Simulation summary

r2SCAN+rVV10 run on amorphous Zn65Sn35 oxide (remark: a learned potential made the glass) finished: vibrational entropy at 300 K = 2.66 k_B per atom, zero-point energy = 62.0 meV/atom
r2SCAN+rVV10 run on a-Hf0.69Nb0.25Bi0.06O2.095 (remark: a learned potential made the glass) finished: vibrational entropy at 300 K = 2.45 k_B per atom, zero-point energy = 68.0 meV/atom
r2SCAN+rVV10 run on amorphous Si oxynitride with 78% N (remark: a learned potential made the glass) finished: vibrational entropy at 300 K = 1.25 k_B per atom, zero-point energy = 111 meV/atom
r2SCAN+rVV10 run on amorphous Ge35As17Se48 (remark: a learned potential made the glass) finished: vibrational entropy at 300 K = 4.73 k_B per atom, zero-point energy = 27.8 meV/atom
r2SCAN+rVV10 run on a-Zn0.5Ge0.3W0.2O1.7 (remark: a learned potential made the glass) finished: vibrational entropy at 300 K = 2.59 k_B per atom, zero-point energy = 70.2 meV/atom
r2SCAN+rVV10 run on a-B–C–N–H (58 at.% B, 8 at.% C, 29 at.% N and 5 at.% H, ρ = 2.771 g/cm³) (remark: a learned potential made the glass) finished: vibrational entropy at 300 K = 0.687 k_B per atom, zero-point energy = 149 meV/atom
r2SCAN+rVV10 run on a-Al0.59Zr0.41O1.705 (remark: a learned potential made the glass) finished: vibrational entropy at 300 K = 1.86 k_B per atom, zero-point energy = 80.8 meV/atom
r2SCAN+rVV10 run on a-Ge30P10Se17Te43 (remark: a learned potential made the glass) finished: vibrational entropy at 300 K = 5.16 k_B per atom, zero-point energy = 25.3 meV/atom
r2SCAN+rVV10 run on amorphous As24Sb21Ge9Se46 (remark: a learned potential made the glass) finished: vibrational entropy at 300 K = 5.06 k_B per atom, zero-point energy = 25.2 meV/atom
r2SCAN+rVV10 run on a-SiOxNy (O:N = 73:27) (remark: a learned potential made the glass) finished: vibrational entropy at 300 K = 1.48 k_B per atom, zero-point energy = 107 meV/atom
r2SCAN+rVV10 run on amorphous Si75Zr25 oxynitride with 14% N (remark: a learned potential made the glass) finished: vibrational entropy at 300 K = 1.78 k_B per atom, zero-point energy = 96.4 meV/atom
r2SCAN+rVV10 run on a-Al0.35Ti0.07Te0.58O1.825 (remark: a learned potential made the glass) finished: vibrational entropy at 300 K = 2.45 k_B per atom, zero-point energy = 71.9 meV/atom
r²SCAN run on Cu0.5Nb0.125Ni0.125Ti0.125Zr0.125 amorphous alloy (remark: a learned potential made the glass) finished: vibrational entropy at 300 K = 4.10 k_B per atom, zero-point energy = 30.7 meV/atom
r2SCAN+rVV10 run on a-Ge6Se35Te59 (remark: a learned potential made the glass) finished: vibrational entropy at 300 K = 5.82 k_B per atom, zero-point energy = 19.7 meV/atom
r²SCAN run on B25Co32Fe43 amorphous alloy (remark: a learned potential made the glass) finished: vibrational entropy at 300 K = 2.86 k_B per atom, zero-point energy = 51.5 meV/atom
r2SCAN+rVV10 run on amorphous Ta82Ti18 oxide (remark: a learned potential made the glass) finished: vibrational entropy at 300 K = 2.39 k_B per atom, zero-point energy = 72.4 meV/atom